DFT results

[r2SCAN meta-GGA] La₄Au₃Ge (001) surface (space group #25), terminated by La over Ge: electron work function = 2.45 eV
[r2SCAN meta-GGA] NiRh₁₄Ir (space group #38): magnitude of ms(Ni) with SOC = 1.01 Bohr magnetons, magnitude of ms(Ir) with SOC = 0.23 Bohr magnetons
[PBEsol+D3(BJ)] Cs₂H₂SSe (space group #1), point defect V_H⁰ (next to 1 S), 36 atoms/cell: total spin moment per cell = 1 Bohr magnetons
[HSE06 hybrid DFT] Ba2Cu2TeSeF2 (space group P4mm): clamped-ion dielectric permittivity ε(∞) = 5.34, refractive index = 2.31, optical birefringence = 0.371, sub-bandgap reflectance = 0.157, electronic polarizability volume = 24.6 Å³ per formula unit
[r2SCAN+rVV10] FrAgPuSe₃ (space group #63): shortest Ag–Se bond length = 2.59 angstrom, shortest Pu–Se bond length = 2.86 angstrom, shortest Fr–Se bond length = 3.67 angstrom
[r2SCAN meta-GGA] Mg₄Rh₃Cu (space group #139) (remark: metallic, and in good metals electrons carry most of the heat): B/G = 1.95, longitudinal sound velocity vL = 5.40 km s⁻¹, sound velocity vT (shear mode) = 2.98 km s⁻¹, vm = 3.32 km s⁻¹, characteristic Debye temperature Θ = 404 K, minimum lattice contribution to the thermal conductivity = 1.1 W/mK
[r2SCAN + SOC] NaAlSe₂ (space group #140): valence-band spin splitting = 0.00 meV, k-linear spin-splitting coefficient of the valence band = 0.00 eV Å, spin-splitting energy ΔE (CB) = 0.00 meV, spin-splitting parameter α of the conduction band = 0.00 eV Å
[r2SCAN meta-GGA] TiAg₄Zn₅ (space group #123): width of the energy range where the principal components of Re ε differ in sign = 0.00 eV, mean imaginary dielectric constant ε₂ due to interband transitions at wavelengths of 800 to 2500 nm = 38
[r2SCAN+D3(BJ)] TaSn₂S₃Se₃ (space group #156), point defect Br_Se (site 1 of 3), 16.7% Br-doped: N(E) within ~0.4 eV of EF = 0.315 states/eV per atom
[r2SCAN meta-GGA] Ti₆MoAl (space group #166): EFG Vzz (Mo) = 4.84 ×10²¹ V/m², ηQ(Mo) = 0.00, abs(CQ) for Mo = 2.57 MHz, highest NQR transition frequency for Mo = 0.772 MHz, EFG Vzz (Al) = -0.02 ×10²¹ V/m²
[r2SCAN meta-GGA] V₂RuSi (space group #40): EFG Vzz (Ru) = 6.82 ×10²¹ V/m², ηQ(Ru) = 0.20, abs(CQ) for Ru = 75.9 MHz, highest NQR transition frequency for Ru = 22.6 MHz, EFG Vzz (Si) = 0.91 ×10²¹ V/m², ηQ(Si) = 0.35
[r2SCAN + SOC] Li₃PrSb₂ (space group #164) (remark: The undoped crystal's own electrons and holes change the coefficient by 10 μV/K or more up to 10¹⁹ per cm³ at 300 K, up to 10²⁰ at 600 K and up to 10²⁰ at 900 K, and the second set's often at heavier doping and lower temperature too. Those values, of which some even have their sign reversed, hang on the overlap, and on giving electrons and holes the same relaxation time. r2SCAN can close a real gap. In the DFT code and without spin-orbit coupling, HSE06 gives these bands a gap of 0.07 eV): undoped thermopower S at room temperature with relaxation time inversely proportional to the DOS = 32 uV/K, undoped thermopower S at 600 K with relaxation time inversely proportional to the DOS = 33 uV/K, undoped thermopower S at 900 K with relaxation time inversely proportional to the DOS = 34 uV/K
[r2SCAN+rVV10 shifted to the HSE06 gap] CsPdH (space group #63): refractive index along the a axis at 589 nm = 2.39, refractive index for 589 nm light polarised parallel to the b-axis = 2.38, index of refraction along c at a wavelength of 589 nm = 3.04
[r2SCAN meta-GGA] La₃LuS₆ (space group #156): ε(0) = 19.8
[r2SCAN+rVV10] CsGaCl₄ (cesium tetrachlorogallate) (space group #62), (100) face, terminated by Cl over Cs: theoretical Eg,surf = 4.92 eV
[r2SCAN meta-GGA] YAg₂F₆ (space group #12) (remark: has imaginary modes; without LO-TO splitting): maximum zone-center phonon frequency (no LO-TO splitting) = 440 cm-1
[r2SCAN meta-GGA] CaTiS₃ (calcium titanium sulfide) (space group #1): shortest Ti–S bond length = 2.22 angstrom, shortest Ca–S bond length = 2.81 angstrom
[HSE06 hybrid DFT] monoclinic manganese metagermanate (001) surface, 10.3 Å thick film (remark: not the ground state): conduction band minimum below the vacuum level = 3.78 eV
[r2SCAN meta-GGA] Sr₅Nb₄O₁₅ (space group #165): me* (∥ ab) = 1.2 m_0, me* along c = 14 m_0
[r2SCAN+rVV10] Cu₂SnSe₂S (space group #9): cohesive energy = 3.73 eV atom⁻¹, N(EF) = 0.007 per eV per atom
[r2SCAN meta-GGA] PdGa₅/AlGaAs₂(110) Schottky junction: areal energy density of the interface = 0.62 J m⁻²
[HSE06 hybrid DFT] Mg₃BN₃ (magnesium boron nitride) (space group #176), point defect B_N⁰, 28 atoms/cell: theoretical width of the largest electronic gap close to EF = 1.364 eV, theoretical gap between the highest occupied and lowest unoccupied levels = 1.364 eV, total spin moment per cell = 2 Bohr magnetons, largest local spin magnetic moment μ_spin = 0.541 Bohr magnetons
[r2SCAN meta-GGA] Y₃RuGe₃ (space group #12): shortest Ru–Ge bond length = 2.43 angstrom, shortest Ge–Ge bond length = 2.70 angstrom, shortest Y–Ge bond length = 2.93 angstrom
[r2SCAN+rVV10] Sn₂Sb₂Te₅ (space group #164): heat of formation = -0.18 eV atom⁻¹
[DFT-LDA] Ti₂VSi₃ (space group #38): lowest optical-branch frequency at the BZ center (negative for an imaginary mode) = 144.3 cm-1
[r2SCAN meta-GGA] Ca₅Mg₄ (space group #12): C44 = 18.0 GPa, C55 = 15.9 GPa, C66 = 3.8 GPa, C15 = -5.3 GPa, C25 = -3.6 GPa, C35 = 9.7 GPa
[r2SCAN+rVV10] ScGeTe (space group #129): mass density = 6.18 g/cm³, energy relative to competing phases = 113 meV/atom, cohesive energy = 4.49 eV atom⁻¹, N(EF) = 0.47 per eV per atom
[r2SCAN meta-GGA] MnRu3 (space group P63/mmc), (20-21) surface: electron work function = 4.73 eV
[r2SCAN+rVV10] 1T'-TaTe2 (space group C2/m): modulus of rigidity (G) = 26 GPa, Young's modulus (Y) = 65 GPa
[r2SCAN meta-GGA] vimsite (calcium metaborate dihydrate): ε(0) = 8.3
[HSE06 hybrid DFT] BaAl2TiO6 (space group R-3): average electron effective mass = 2.26 m_0
[DFT (PBEsol)] BaSr₂Ti₂VN₆ (space group #11): heat of formation = -1.34 eV atom⁻¹